{"compound": "crystal of InAs with zinc doping of 10^19.38 per cm³, thermally annealed at 450 °C following 900 °C growth at anion share 0.58 under hydrogen at 10^−1 bar", "method": "VASP (PBEsol)", "decimal logarithm of the hole number density per cubic centimetre": 19.38, "log₁₀ of the concentration of compensating charges in cm⁻³": 16.19, "log10 of the solubility limit in cm⁻³": 21.09, "supersaturation expressed as a chemical potential difference [eV]": -0.676}
{"compound": "Ba2TiWO6", "space_group": "Fm-3m", "method": "r2SCAN", "volumetric mass density [g/cc]": 7.68, "formation energy with respect to competing phases [meV atom⁻¹]": 42, "energy of cohesion [eV/atom]": 6.40, "N(E_F) [per eV per atom]": 0.28}